{"compound": "Rb2MgCdAs2", "space_group": "P-4m2", "method": "r2SCAN+rVV10", "elastic tensor component C11 [GPa]": 67.4, "elastic tensor component C12 [GPa]": 10.6, "elastic tensor component C13 [GPa]": 16.6, "elastic tensor component C33 [GPa]": 42.2, "elastic tensor component C44 [GPa]": 10.6, "elastic tensor component C66 [GPa]": 26.5}